Computed values

formula; space group; system; method; remark; result
a-Hf–Al–O–N (27.9 at.% Hf, 7.4 at.% Al, 60.1 at.% O and 4.5 at.% N); -; -; r²SCAN+rVV10; a learned potential made the glass; "electronic dielectric constant 4.33; static relative permittivity 19.0"
InPd2BaSi; P4/nmm, no. 129; -; r²SCAN; -; "elastic modulus c11 112 GPa; elastic modulus c12 55.1 GPa; elastic modulus c13 74.8 GPa; elastic modulus c33 98.6 GPa; elastic modulus c44 32.3 GPa; elastic modulus c66 8.4 GPa"
Mn2NbTa; P4/mmm, no. 123; -; r²SCAN; -; "interband imaginary permittivity ε″ at 0.5 eV 2.8; interband imaginary permittivity ε″ at 0.75 eV 2.0; interband imaginary permittivity ε″ at 1 eV 9.2; interband imaginary permittivity ε″ at 1.25 eV 22; interband imaginary permittivity ε″ at 1.5 eV 31; interband imaginary permittivity ε″ at 2 eV 40"
HgCs2Se2; Pbam, no. 55; electrons; HSE06 + spin-orbit coupling; -; "peak relaxation-time-normalized power factor at 300 K with S at least 100 μV K⁻¹ in absolute value 3.1 ×10¹⁰ W/(m K² s); peak relaxation-time-normalized power factor at 600 K with S at least 100 μV K⁻¹ in absolute value 15 ×10¹⁰ W/(m K² s)"
Yb2EuSbI3; P4/mmm, no. 123; -; r²SCAN+rVV10; -; "Eu–I nearest-neighbor distance 3.16 Å; Yb–I nearest-neighbor distance 3.16 Å; Yb–Sb nearest-neighbor distance 3.16 Å"
Pd15MnSb4; P4/mmm, no. 123; -; r²SCAN; -; net magnetic moment μ 0.24 Bohr magnetons per atom
Sc2O2S; P-3m1, no. 164; -; PET-OMat-S+D3(BJ) (machine-learned potential); -; "softest optical mode frequency at q = 0 (negative if unstable) 187.2 cm^-1; Tr(κ_L)/3 at 300 K 15.83 W/m·K; in-plane (⊥ c) lattice thermal conductivity at 300 K 17.79 W/m·K; phonon thermal conductivity along the c-axis at 300 K 11.91 W/m·K; average lattice thermal conductivity of the isotopically pure crystal at 300 K 15.97 W/m·K"
Cu2BaO3; Cmmm, no. 65; (101) surface plane, top layer Cu2BaO3, then Cu2BaO3; r²SCAN; -; sphere-integrated magnetisation of the outermost copper atoms 0.27 Bohr magnetons
Zn4Pd5Zr; P4/mmm, no. 123; -; r²SCAN; -; "mean Bader atomic volume of zirconium 14.4 Å³; mean Bader atomic volume of palladium 17.6 Å³; mean Bader atomic volume of zinc 11.2 Å³"
TiCu2BaS3Se; P1, no. 1; -; M08-HX; -; calculated smallest valence-to-conduction band gap at the same k-point 4.685 eV
SrCa3Zn8; P3m1; -; r²SCAN; -; "interband imaginary permittivity ε″ at 0.5 eV 77; interband imaginary permittivity ε″ at 0.75 eV 41; interband imaginary permittivity ε″ at 1 eV 38; interband imaginary permittivity ε″ at 1.25 eV 39; interband imaginary permittivity ε″ at 1.5 eV 27; interband imaginary permittivity ε″ at 2 eV 17"
TaYBa2O6; I4/m, no. 87; Mg at the Y position; r²SCAN with HSE06 band edges; -; "unpaired electron number in the q = +2 state 1; unpaired electron number in the q = +1 state 0.00; unpaired electron number in the q = -1 state 0.00"
MoTiSi2; Immm, no. 71; -; PBEsol; -; softest optical mode frequency at q = 0 (negative if unstable) -71.99 cm^-1
amorphous Si63Mg37 oxide; -; -; r²SCAN+rVV10; a learned potential made the glass; "harmonic lattice specific heat C_V at 500 K 1.01 J/g·K; harmonic lattice specific heat C_V at 600 K 1.07 J/g·K"
GaHf2Ti; P4/mmm, no. 123; -; PET-OMat-S (machine-learned potential); without LO-TO splitting; highest optical phonon frequency at Γ 211 cm^-1
CrK2FrO4; I-42m, no. 121; -; HSE06; -; "calculated direct band gap 2.50 eV; calculated energy gap including spin-orbit interaction 2.20 eV"
Sc2YLaSe4; P2/m, no. 10; -; r²SCAN; -; "Sc–Se nearest-neighbor distance 2.72 Å; Y–Se nearest-neighbor distance 2.91 Å; La–Se nearest-neighbor distance 2.98 Å"
SnIn2F4; I4/mmm, no. 139; -; rVV10; -; "hole conductivity effective mass (directional harmonic mean) 1.326 m_0; Voigt–Reuss–Hill shear modulus 14.75 GPa; Young's modulus (Voigt–Reuss–Hill average) 37.82 GPa; C11 51.18 GPa; C12 32.88 GPa"
LiRbO; Pnma, no. 62; -; r²SCAN; -; "elastic modulus c44 3.3 GPa; elastic modulus c55 15.9 GPa; elastic modulus c66 8.7 GPa"
SnMgCu2Se4; I-4, no. 82; Cu vacancy defect, site 2c at 0 0.5 0.25; r²SCAN with HSE06 band edges; -; "charge-state transition level (-/0) referenced to the VBM 0.05 eV; charge-state transition level (-/0) under the CBM 0.92 eV"
Rb2N3I; P4/mbm, no. 127; (100) surface plane, 9.3 Å film; HISS; -; calculated E_g 5.22 eV
NpCr2Ge2; Immm; -; r²SCAN; -; "Cr–Ge nearest-neighbor distance 2.54 Å; nearest-neighbour Ge–Ge distance 2.54 Å; Np–Ge nearest-neighbor distance 3.13 Å"
LiO8; R-3m, no. 166; -; r²SCAN; metallic, and in good metals electrons carry most of the heat; "K/G 1.73; longitudinal acoustic velocity 4.09 km/s; v_t 2.34 km/s; mean sound velocity v_m 2.60 km/s; Debye characteristic temperature 336 K; theoretical minimum κ_L 0.92 W/m·K"
RhSr2O3; Immm, no. 71; B interstitial; r²SCAN; -; "effective volume of one added boron atom 14.2 Å³; change in total magnetization of the cell upon insertion of one B atom 9 Bohr magnetons"